Simulation summary

Formula  Space group  Functional  Remark  Result
monoclinic Am2O2(SO4)  C2/c  r²SCAN  -  unit cell volume 463.7 Å³; number of atoms in the cell 36
face-centered cubic Ru  -  SevenNet-l3i5 (machine-learned potential)  -  unit cell volume (4 atoms) 55.91 Å³
trigonal BaRuFeO6  P312  rMS-RPBEl  doubtful  unit cell volume (9 atoms) 130.9 Å³
tetragonal Rh2CuAl3  P4/mmm  HSEsol  -  unit cell volume 77.16 Å³; number of formula units Z 1
Ba2SnPbO6  R3  TM  -  unit cell volume (hexagonal axes, Z = 3) 503.4 Å³
monoclinic NaTlNpCl5  C2/c  r2SCAN+rVV10  -  unit cell volume (32 atoms) 992.0 Å³; volume per atom 31.00 Å³
tetragonal Hf2V3FeC2  P4mm  r²SCAN  -  unit cell volume 106.2 Å³; number of atoms in the cell 8
orthorhombic ordered Zr0.5Ti0.5O2  Cmmm  MACE-MPA-0 (machine-learned potential)  -  unit cell volume 143.8 Å³; number of atoms in the cell 12
K2NiF4-type Sr2SnO4  I4/mmm  GGA-PBEsol  -  unit cell volume (Z = 2) 207.3 Å³
monoclinic Nb2VN3  Cm  r²SCAN  -  unit cell volume (Z = 4) 239.9 Å³
hexagonal W2AlC  P63/mmc  HSE06  -  unit cell volume 104.9 Å³; number of formula units Z 2; volume per atom 13.11 Å³
orthorhombic CoBiSb2  Immm  r2SCAN+rVV10  -  unit cell volume 767.7 Å³; number of atoms in the cell 32
Ru7Pd  Im-3m  r²SCAN  -  unit cell volume 224.8 Å³; number of atoms in the cell 16
monoclinic HfTiS2Se2  C2/m  optB88-vdW  -  unit cell volume 267.1 Å³; number of atoms in the cell 12
orthorhombic WTiIr2  Pmm2  PET-MAD-S 1.6 (machine-learned potential)  -  unit cell volume (Z = 1) 59.97 Å³
monoclinic BiSb3SiTe3  C2/m  r2SCAN+rVV10  -  unit cell volume (Z = 4) 1071 Å³; volume per atom 33.46 Å³
orthorhombic In2Te  Cmcm  SevenNet-l3i5 (machine-learned potential)  -  unit cell volume (Z = 4) 388.9 Å³
rhombohedral Ba5Ru2O9I2  R3m  r2SCAN+rVV10  -  unit cell volume (hexagonal axes, 54 atoms) 1186 Å³; volume per atom 21.97 Å³
zinc blende CdTe  -  GGA-PBEsol  -  unit cell volume (8 atoms) 273.7 Å³
Ta2Mn  I4/mmm  r²SCAN  -  unit cell volume (6 atoms) 92.94 Å³
tetragonal MoTaNbC3  P4mm  HSE06  -  unit cell volume (Z = 2) 128.7 Å³
cubic AlAsO4  F-43m  LDA+U  -  unit cell volume 477.3 Å³; number of formula units Z 4; volume per atom 19.89 Å³
CdZn3S3Se  R3m  PET-OMAD-S (machine-learned potential)  -  unit cell volume (hexagonal axes) 510.4 Å³; number of formula units Z 3
orthorhombic TaSi2  Cmcm  SevenNet-0 (machine-learned potential)  -  unit cell volume (Z = 4) 179.9 Å³; volume per atom 14.99 Å³